## hexagonal Pt3Ta (space group P6_3/mmc, no. 194)
r2SCAN results
average Bader volume per Ta atom: 11.8 Å^3
average Bader volume per Pt atom: 16.9 Å^3

## orthorhombic Eu2NaSe3 (space group Immm, no. 71)
r2SCAN+rVV10 results
average Bader volume per Na atom: 9.6 Å^3
average Bader volume per Eu atom: 19.3 Å^3
average Bader volume per Se atom: 37.9 Å^3

## orthorhombic Mo6Nb5Hf (space group Immm, no. 71)
r2SCAN results
average Bader volume per Hf atom: 14.0 Å^3
average Bader volume per Nb atom: 15.2 Å^3
average Bader volume per Mo atom: 18.7 Å^3

## tetragonal ZnMo (space group I4/mmm, no. 139)
r2SCAN results
average Bader volume per Mo atom: 16.2 Å^3
average Bader volume per Zn atom: 13.4 Å^3

## hexagonal Sn2PdLa6 (space group P-62m, no. 189)
r2SCAN results
average Bader volume per La atom: 29.0 Å^3
average Bader volume per Pd atom: 33.6 Å^3
average Bader volume per Sn atom: 42.0 Å^3

## orthorhombic Ni2TiSc2 (space group Immm, no. 71)
r2SCAN results
average Bader volume per Sc atom: 12.0 Å^3
average Bader volume per Ti atom: 15.6 Å^3
average Bader volume per Ni atom: 22.1 Å^3

## telluronevskite (Bi3TeSe2) (space group P-3m1, no. 164)
r2SCAN+rVV10 results
average Bader volume per Bi atom: 28.9 Å^3
average Bader volume per Te atom: 39.0 Å^3
average Bader volume per Se atom: 32.2 Å^3

## rhombohedral Sn3CaBr8 (space group R-3m, no. 166)
r2SCAN+rVV10 results
average Bader volume per Ca atom: 13.8 Å^3
average Bader volume per Sn atom: 23.6 Å^3
average Bader volume per Br atom: 39.1 Å^3